DFT results

Q: What does Boltzmann equation in PET-MAD, on a structure that the potential relaxed and DFT didn't give for Ca3MgC4O12 in P2_1 (temperature: 300)?
A: The direction-averaged lattice thermal conductivity at 300 K from the phonon BTE with a machine-learning interatomic potential is 1.75 W/(m K), the phonon thermal conductivity in the direction of highest conductivity at 300 K from Boltzmann transport calculations with an ML potential is 2.20 W/(m K), the Boltzmann-transport lattice thermal conductivity κ_l along the poorest-conducting direction at 300 K from a machine-learned force field is 1.40 W/(m K), the κ_L anisotropy (max/min) at 300 K from the phonon BTE with an ML potential is 1.57, the average isotopically pure lattice thermal conductivity at 300 K (BTE, machine-learning potential) is 1.78 W/(m K) and the mean relative phonon linewidth at 300 K (BTE, machine-learning potential) is 3.50 %.

Task: estimate the Boltzmann equation in PET-MAD, on a structure that the potential relaxed and DFT didn't result for ScTi4Ni4CuGe5 in I-4 (temperature: 300).
Answer: direction-averaged lattice thermal conductivity at 300 K from the phonon BTE with a machine-learning interatomic potential 14.26 W/(m K), phonon thermal conductivity in the direction of highest conductivity at 300 K from Boltzmann transport calculations with an ML potential 14.92 W/(m K), Boltzmann-transport lattice thermal conductivity κ_l along the poorest-conducting direction at 300 K from a machine-learned force field 13.94 W/(m K), κ_L anisotropy (max/min) at 300 K from the phonon BTE with an ML potential 1.07, average isotopically pure lattice thermal conductivity at 300 K (BTE, machine-learning potential) 15.10 W/(m K) and mean relative phonon linewidth at 300 K (BTE, machine-learning potential) 0.47 %

Task: estimate the Boltzmann equation in PET-MAD, on a structure that the potential relaxed and DFT didn't result for MgGa3ON3 in P63mc (temperature: 300).
Answer: direction-averaged lattice thermal conductivity at 300 K from the phonon BTE with a machine-learning interatomic potential 39.03 W/(m K), phonon thermal conductivity in the direction of highest conductivity at 300 K from Boltzmann transport calculations with an ML potential 52.13 W/(m K), Boltzmann-transport lattice thermal conductivity κ_l along the poorest-conducting direction at 300 K from a machine-learned force field 32.49 W/(m K), κ_L anisotropy (max/min) at 300 K from the phonon BTE with an ML potential 1.60, average isotopically pure lattice thermal conductivity at 300 K (BTE, machine-learning potential) 40.60 W/(m K) and mean relative phonon linewidth at 300 K (BTE, machine-learning potential) 0.65 %